DFT results

[DFT (PBEsol)] SrCu4Ag [No. 160] (remark: doubtful): ΔH_mix relative to SrAg5 (F-43m) and SrCu5 (F-43m) = 24.87 meV atom⁻¹